Formula	Symmetry	Method	Result
MoNi<sub>3</sub>Al<sub>2</sub>	P4/mmm	PET-OMat-S (machine-learned potential)	volume of the conventional unit cell 74.25 Å³; number of atoms in the cell 6
In<sub>6</sub>AlAs<sub>6</sub>P	R3m	r2SCAN	unit cell volume (hexagonal axes, 42 atoms) 1144 Å³
Sr<sub>3</sub>Al	P4/mmm	HSE12s	volume of the unit cell (4 atoms) 173.7 Å³; volume per atom 43.42 Å³
RaGa<sub>2</sub>H<sub>6</sub>	R3m	PBEsol	cell volume V (hexagonal axes) 448.9 Å³; number of atoms in the cell 27